Computed values

According to DFT-LDA, orthorhombic HgMg3Te2Se2 (Cmm2) (remark: doubtful: it includes the strain energy of another functional's geometry) has a HgMg3Se4–HgMg3Te4 mixing energy (P-43m endmembers as reference) of 14.17 meV/atom.